Computed values

SevenNet-l3i5 (machine-learned potential) predicts that thortveitite (Sc2Si2O7) (space group C2/m) has a conventional cell volume of 260.2 Å³ and a number of atoms in the cell of 22.
DFT-HSE06 predicts that tetragonal Li₂CdSnS₄ (space group I4̄2m, no. 121) has a cell volume V of 363.4 Å³, a number of atoms in the cell of 16 and a volume per atom of 22.71 Å³.
r2SCAN+rVV10 gives hexagonal LaAu₃Cu₂ (space group P6/mmm, no. 191) a conventional cell volume of 111.5 Å³ and a number of atoms in the cell of 6.
DFT-PBEsol gives tetragonal iron hemiboride (space group I4/mcm, no. 140) a unit cell volume of 103.4 Å³ and a number of atoms in the cell of 12.
DFT-r2SCAN gives tetragonal InAl₈ (space group I4/mmm, no. 139) a unit-cell volume (Z = 2) of 306.4 Å³.
DFT-PBE predicts that orthorhombic Dy₂Ni₃B₆ (space group Cmmm, no. 65) has a volume of the unit cell (22 atoms) of 232.5 Å³.
MACE-MPA-0 (machine-learned potential) predicts that tetragonal TiVCo₂Sb₂ (space group P4̄m2, no. 115) has a unit-cell volume (Z = 1) of 99.68 Å³ and a volume per atom of 16.61 Å³.
HSEsol predicts that hexagonal CrFeB₄ (space group P6/mmm, no. 191) (remark: doubtful: it relaxed to a cell whose proportions differ from the given one's by over 8%) has a cell volume (12 atoms) of 95.18 Å³.
DFT-PBEsol gives tetragonal Cs₂Mg₂SbBi (space group P4mm, no. 99) a unit cell volume (Z = 1) of 218.3 Å³.
DFT (LDA) predicts that tetragonal Ni₂Ag₂SnSb (space group P4mm, no. 99) has a volume of the conventional unit cell of 97.29 Å³, a number of formula units Z of 1 and a volume per atom of 16.22 Å³.
r2SCAN+rVV10 gives tetragonal BaAg₂GeS₄ (space group I4̄2m, no. 121) a cell volume of 371.2 Å³, a number of atoms in the cell of 16 and a volume per atom of 23.20 Å³.
DFT-r2SCAN gives monoclinic Ba₂PbCeO₆ (space group P2₁/c, no. 14) a unit-cell volume of 329.0 Å³ and a number of formula units Z of 2.